Computed values

## TlPdH2Cl8 (P-1)
r2SCAN+rVV10 results
minimum hydrogen–chlorine bond distance d_min: 1.40 Å
minimum palladium–chlorine bond distance d_min: 2.33 Å
minimum thallium–chlorine bond distance d_min: 2.51 Å

## Zn5CdS2Se4 (P3m1, no. 156)
r²SCAN results
cell parameter a: 3.995 Å
lattice parameter c: 19.63 Å

## CrCa4N4 (Pnma, no. 62)
r²SCAN results
convex hull distance ΔE_hull: 48 meV/atom
atomization energy per atom: 4.49 eV/atom
density: 3.00 g/cm^3

## MoBiN3 (Cmcm, no. 63), -1% biaxial strain in the (001) plane
PET-OMat-S (machine-learned potential) results
remark: without LO-TO splitting
highest optical phonon frequency at Γ: 842 cm⁻¹

## NbTaLi2O6 (P1, no. 1)
MACE-MPA-0 (machine-learned potential) results
V/N: 13 A^3/atom

## schafarzikite-type NiSb2O4(110) surface, O-terminated, with Sb and O beneath, from the bulk band edges
HSE results
E_vac − E_VBM: 7.0 eV

## Sc3Sb2Te (Immm, no. 71)
PBEsol + spin-orbit coupling results
plasma energy ħω_p along a: 3.7 eV
ωp (E ∥ b): 3.9 eV
c-axis plasma frequency: 3.7 eV

## Ru2Cr2O11 (P-1, no. 2)
r2SCAN+U+rVV10 results
maximum on-site magnetic moment: 1.08 μB
saturation magnetization: 0.00 T
energetic preference for ferromagnetism over the lowest-lying alternative ordering: -175 meV per magnetic atom

## chalcopyrite AlCuTe2, -2.4% biaxial strain in the (001) plane, other dimensions held
HSE results
lowest optical phonon frequency at Γ (imaginary shown as negative): 54.84 cm⁻¹

## C30H10N7Si53 glass (ρ = 2.502 g/cm³)
r2SCAN+rVV10 results
remark: a learned potential made the glass
harmonic specific heat at 500 K: 1.01 J/g·K
harmonic specific heat at 600 K: 1.08 J/g·K

## Cu12Al3Ti (Fmm2, no. 42), +0.5% uniaxial strain along [100]
r²SCAN results
density of states N(E) averaged over approximately EF ± 0.4 eV: 0.296 states/eV per atom
E_strained − E_unstrained: 0.194 meV/atom
uniaxial stress (tension positive): 1.185 GPa

## Ga4Co3Mn(110) surface (P4/mmm, no. 123), 3.9 Å film
HSE results
density of states N(E) averaged over approximately EF ± 0.2 eV: 0.213 states/eV per atom
spin polarisation in the vicinity of the Fermi level: 7.75 %
maximum site-projected spin moment: 4.161 μB